Calculated properties

Compound, Space group, Functional, Remark, Bulk modulus divided by modulus of rigidity, Longitudinal sound velocity [km s⁻¹], Transverse speed of sound [km s⁻¹], Average sound velocity [km s⁻¹], T_Debye [K], Glass limit of κ_lat [W/m-K], experiment
IrNiBaO6, P312, r2SCAN+U, -, 2.53, 5.05, 2.57, 2.88, 354, 0.97, -
Al3ZnY, I4mm, r2SCAN, "metallic, and in good metals electrons carry most of the heat", 1.77, 5.96, 3.38, 3.76, 421, 1.0, -
Sr3Mg2Au4, C2/m, r2SCAN, "metallic, and in good metals electrons carry most of the heat", 2.76, 3.02, 1.49, 1.67, 167, 0.38, -
orthorhombic As2O5, -, r2SCAN, -, 2.10, 5.96, 3.22, 3.59, 464, 1.3, Debye temperature = 240 K (calorimetric)
GaY8Te4S3, R-3m, r2SCAN+rVV10, "metallic, and in good metals electrons carry most of the heat", 1.61, 4.92, 2.87, 3.18, 322, 0.69, -
NiNb2S6, C2/m, r2SCAN+rVV10, -, 1.75, 4.40, 2.51, 2.78, 311, 0.74, -
La2Ga2Al, C2/m, r2SCAN, "metallic, and in good metals electrons carry most of the heat", 1.94, 4.06, 2.25, 2.50, 254, 0.55, -
PdCu2Ag, Cmmm, r2SCAN, "metallic, and in good metals electrons carry most of the heat", 3.26, 4.54, 2.12, 2.39, 296, 0.85, -
KSH, P2_1/m, r2SCAN, -, 2.15, 3.88, 2.08, 2.32, 243, 0.55, -
W4Ta5, I4/mmm, r2SCAN, "metallic, and in good metals electrons carry most of the heat", 3.35, 4.39, 2.03, 2.28, 264, 0.71, -
PdNb2Hf2, I4/mmm, r2SCAN, "metallic, and in good metals electrons carry most of the heat", 2.69, 4.47, 2.23, 2.50, 281, 0.71, -
BaReH9, P63/mmc, r2SCAN, -, 1.81, 3.49, 1.97, 2.19, 299, 0.87, -
Zn6CuRu, Cmmm, r2SCAN, "metallic, and in good metals electrons carry most of the heat", 2.89, 4.69, 2.28, 2.56, 321, 0.91, -
AlAgLa, C2/m, r2SCAN, "metallic, and in good metals electrons carry most of the heat", 2.18, 4.00, 2.13, 2.38, 245, 0.55, -
SrBa4O5, I4/m, r2SCAN, -, 1.95, 4.74, 2.61, 2.91, 317, 0.74, -
Dy-211 (CuDy2BaO5), -, r2SCAN, -, 1.87, 5.33, 2.98, 3.32, 414, 1.1, -